With DFT (PBE), we obtain for FeMnPdPt (space group Pmmm) (remark: not the ground state) a total magnetic moment of 7.22 μB per formula unit.

With DFT (r2SCAN), we obtain for BiCd₂O₆P (space group Cc) a net moment of 0.00 μB/formula unit.

Calculations on KLaMoO₄ (space group I4mm) with rSCAN (remark: another spin order may be lower) yield a magnetic moment of 1.78 μB per formula unit.

Calculations on BaCuZn₂ (space group R-3m) with DFT (r2SCAN) yield a total moment μ_tot of 0.00 μB per formula unit.

Calculations on Ba2InAlO5 (space group P63/mmc) with DFT (r2SCAN) yield a total spin moment of 0.00 μB/formula unit.

Calculations on AsB₃P₂ (space group R3m) with DFT (r2SCAN) yield a net magnetic moment per f.u. of 0.00 μ_B.

With r2SCAN+rVV10, we obtain for InKSb₄ (space group Fdd2) a total spin moment of 0.00 μB per formula unit.

With hybrid DFT (HSE06), we obtain for F₃O₄PSn₃ (space group R3) a net magnetic moment of 0.00 μB per formula unit.

With DFT (r2SCAN), we obtain for Ba₃FeMoO₉W (space group P4mm) a net moment per formula unit of 0.00 μB.

Calculations on CrCsCuF₆ (space group C2/c) with DFT (r2SCAN) yield a net magnetic moment per f.u. of 0.00 μ_B.

Calculations on CSi (space group Pbca) with hybrid DFT (HSE06) yield a magnetic moment of 0.00 μB per formula unit.

With r2SCAN+rVV10, we obtain for BNZn (space group P-6m2) a magnetic moment of 0.00 μB per formula unit.

With r2SCAN+U, we obtain for O₂₀TiV₁₉ (space group P-1) a net moment per formula unit of 1.00 μB.

With DFT-LDA, we obtain for Co₂Ga₃Ir (space group P4/mmm) a magnetic moment per formula unit of 0.24 μB.

With DFT (r2SCAN), we obtain for YNi9In2 (space group P4/mbm) a total spin moment per formula unit of 0.00 μB.

Calculations on Zn3NiS5 (space group Pmn21) with r2SCAN+rVV10 (remark: the magnetic order is undecided) yield a net moment per formula unit of 0.00 μB.

With SCAN+rVV10, we obtain for CoIr₉Ru₂ (space group P4/mmm) (remark: other calculations of this phase find no net moment) a magnetic moment of 2.06 μB per formula unit.

With DFT (r2SCAN), we obtain for KCuTe (space group P63/mmc) a net magnetic moment of 0.00 μB per formula unit.

Calculations on AsCF₅N₂OS₂ (space group P2₁/c) with r2SCAN+rVV10 yield a net moment of 0.00 μB/formula unit.

Calculations on K2HgGeS4 (space group I-42m) with r2SCAN+rVV10 yield a magnetic moment of 0.00 μB per formula unit.

With r2SCAN+rVV10, we obtain for CeRb₂S₆U₂ (space group C2/m) a magnetic moment per formula unit of 6.00 μB.

With hybrid DFT (HSE06), we obtain for O₄Ra₂Ti (space group I4/mmm) a total spin moment per formula unit of 0.00 μB.

With r2SCAN+rVV10, we obtain for Cu₂Ga₂SSe₃ (space group C2) a total magnetic moment of 0.00 μB per formula unit.

With PBEsol+SOC, we obtain for HgMnPd (space group P4/nmm) (remark: not the ground state) a total spin moment of 3.07 μB/formula unit.